Calculated properties

formula & symmetry & case & functional & result \\
\hline
tetragonal Nb2ZrGe2 & P4/mbm, #127 & - & r²SCAN & mean atoms-in-molecules (AIM) basin volume for Zr 15.4 Å3; mean atoms-in-molecules (AIM) basin volume for Nb 17.0 Å3; mean atoms-in-molecules (AIM) basin volume for Ge 19.1 Å3 \\
tetragonal GaN5O14 & I-4, #82 & (100) surface & r²SCAN+rVV10 & surface energy σ 0.18 J/m² \\